compound  symmetry  functional  frequency of the highest polar LO mode [cm-1]
LiOsF$_{6}$  R$\bar{3}$  r²SCAN and HSE06  700